DFT results

orthorhombic BeSiN2 (space group Pna21, no. 33) by derived from diffusion Monte Carlo on cohesion (with LDA's fixed nodes) and from the RPA on formation and cohesion (on r²SCAN's orbitals) -> RPA underbinding in the cohesive energy 0.23 eV atom⁻¹
MgB4 (space group Pnma, no. 62) by derived from diffusion Monte Carlo on cohesion (with LDA's fixed nodes) and from the RPA on formation and cohesion (on r²SCAN's orbitals) -> RPA underbinding in the cohesive energy 0.38 eV atom⁻¹
MgTe (space group F-43m, no. 216) by derived from diffusion Monte Carlo on cohesion (with LDA's fixed nodes) and from the RPA on formation and cohesion (on r²SCAN's orbitals) -> RPA underbinding in the cohesive energy 0.19 eV atom⁻¹